## scandium rhodium platinum boride Sc₂Rh₄Pt₂B in #139
r²SCAN results
bulk modulus: 218 GPa

## CGa₃N₃Si in #31
r²SCAN results
bulk modulus: 205 GPa

## strontium bismuth arsenide Sr₈Bi₅As in #82
GGA-PBEsol results
bulk modulus: 33 GPa

## rubidium silver carbide RbAgC₂ in #131
GGA-PBEsol results
bulk modulus: 26 GPa

## molybdenum manganese arsenide MoMnAs in #129
PET-OMat-S (machine-learned potential) results
remark: not the ground state
bulk modulus: 110 GPa

## VO(SeO₃)·H₂O in #2
r2SCAN+U+rVV10 results
bulk modulus: 49 GPa

## La₂CoRu₂ intermetallic in #71
r²SCAN results
bulk modulus: 96 GPa

## yttrium cobalt nickel arsenide Y₂CoNi₃As₄ in #115
r²SCAN results
bulk modulus: 131 GPa

## C₄H₁₂BrP in #186
r2SCAN+rVV10 results
bulk modulus: 8 GPa

## magnesium germanium diphosphide in #122
LDA results
bulk modulus: 72 GPa

## Sr3Au4Sb2 in C2/m
r2SCAN+rVV10 results
bulk modulus: 59 GPa

## ZnTl₂ intermetallic in #140
vdW-DF-cx results
bulk modulus: 42 GPa

## Y₁₃Co₂ intermetallic in #2
r²SCAN results
bulk modulus: 39 GPa

## SiTe in Cmc21
r2SCAN+rVV10 results
bulk modulus: 28 GPa

## Ba2SrTi2O7 in I4/mmm
r2SCAN+rVV10 results
bulk modulus: 139 GPa

## KTl in Cmce
r²SCAN results
bulk modulus: 12 GPa